First-principles data

Hf2TiRu3Fe3Si3 (Imm2, no. 44) by optB86b-vdW (remark: doubtful: it includes the strain energy of another functional's geometry) -> formation energy -0.7 eV per atom
BaNiGa (P63/mmc, no. 194) by LDA (remark: doubtful: it includes the strain energy of another functional's geometry) -> formation energy -0.2 eV per atom
InGaS2Se (Cmc21, no. 36) by SCAN+rVV10 (remark: doubtful: it includes the strain energy of another functional's geometry) -> formation energy -0.7 eV per atom
MoO3 (Pna21, no. 33) by r²SCAN -> formation energy -2.1 eV per atom; vs measured: MoO3 (orthorhombic, Pnma): formation enthalpy = -745 kJ/mol (298 K)
Ti4NbN4 (I4/m) by r²SCAN -> formation energy -1.7 eV per atom
CaLa5In4 (P4/mmm, no. 123) by r²SCAN -> formation energy -0.5 eV per atom
InSb2S4I (C2/m) by r²SCAN+rVV10 -> formation energy -0.5 eV per atom
CaZnPH (P63mc, no. 186) by RPA@r²SCAN (remark: doubtful: it includes the strain energy of another functional's geometry) -> formation energy -0.8 eV per atom
BiAlMoO6 (Pna21, no. 33) by r²SCAN+U -> formation energy -2.2 eV per atom
C15H14Cl2 (P-1, no. 2) by r²SCAN+rVV10 -> formation energy 0.1 eV per atom
Ba3Au (P4/mmm, no. 123) by r²SCAN -> formation energy -0.4 eV per atom
HfNb2Sb (Cmcm, no. 63) by rev-vdW-DF2 -> formation energy -0.3 eV per atom
BaCe(PO4)2 (C2, no. 5) by r²SCAN -> formation energy -3.1 eV per atom
Yb2In3Ga (P3m1, no. 156) by r²SCAN -> formation energy -0.6 eV per atom
Ti6C (P-31m, no. 162) by HSE06 -> formation energy -0.3 eV per atom
Ag2GeS3 (Cc) by HSE06 -> formation energy -0.3 eV per atom; vs measured: Ag2GeS3 (Cmc21): formation enthalpy = -198 kJ/mol (298 K, EMF)
Nd2Te4O11 (C2/c, no. 15) by HSE06 -> formation energy -1.8 eV per atom
half-Heusler TaPtGa by r²SCAN -> formation energy -0.7 eV per atom
FeCo2Ni (P4/mmm) by PBEsol -> formation energy 0.0 eV per atom
Ga4Bi3N (Pm-3m, no. 221) by BEEF-vdW -> formation energy 0.6 eV per atom
Zn4O(PO4)2 (P21, no. 4) by r²SCAN -> formation energy -2.1 eV per atom
HfTaAg (P4/nmm, no. 129) by TM -> formation energy 0.0 eV per atom
TaSe2 (R-3m, no. 166) by LDA (remark: doubtful: it includes the strain energy of another functional's geometry) -> formation energy -0.8 eV per atom
HfZr7C4As (R3m, no. 160) by MACE-MPA-0 (machine-learned potential) -> formation energy -0.7 eV per atom